r2SCAN with spin–orbit coupling run on Ag2CdSiO4 (I-4), electrons (remark: The undoped crystal's own electrons and holes change the coefficient by 10 μV/K or more up to 10¹⁹ per cm³ at 600 K and up to 10¹⁹ at 900 K, and the second set's often at heavier doping and lower temperature too. Those values hang on the gap, and on giving electrons and holes the same relaxation time. r2SCAN usually makes a gap too narrow. HSE06 gives these bands a gap of 1.24 eV) finished: absolute Seebeck coefficient S(T = 300 K) at doping level N = 1e+18 cm⁻³ = -350 uV/K, absolute Seebeck coefficient S(T = 300 K) at doping level N = 1e+19 cm⁻³ = -172 uV/K, absolute Seebeck coefficient S(T = 300 K) at doping level N = 1e+20 cm⁻³ = -50 uV/K
HSE06 with spin–orbit coupling run on Sr2ScAlO5 (Ima2), electrons finished: absolute Seebeck coefficient S(T = 300 K) at doping level N = 1e+18 cm⁻³ = -407 uV/K, absolute Seebeck coefficient S(T = 300 K) at doping level N = 1e+19 cm⁻³ = -216 uV/K, absolute Seebeck coefficient S(T = 300 K) at doping level N = 1e+20 cm⁻³ = -72 uV/K
HSE06 with spin–orbit coupling run on BaBF5 (Pmn21), p-type conduction (remark: The holes are so heavy that they may hop rather than move in bands, which the calculation assumes) finished: absolute Seebeck coefficient S(T = 300 K) at doping level N = 1e+18 cm⁻³ = 846 uV/K, absolute Seebeck coefficient S(T = 300 K) at doping level N = 1e+19 cm⁻³ = 648 uV/K, absolute Seebeck coefficient S(T = 300 K) at doping level N = 1e+20 cm⁻³ = 449 uV/K, absolute Seebeck coefficient S(T = 300 K) at doping level N = 1e+21 cm⁻³ = 248 uV/K
r2SCAN with spin–orbit coupling run on indium gallium zinc oxide (R3m), free carriers (electrons) finished: absolute Seebeck coefficient S(T = 300 K) at doping level N = 1e+18 cm⁻³ = -305 uV/K, absolute Seebeck coefficient S(T = 300 K) at doping level N = 1e+19 cm⁻³ = -129 uV/K, absolute Seebeck coefficient S(T = 300 K) at doping level N = 1e+20 cm⁻³ = -34 uV/K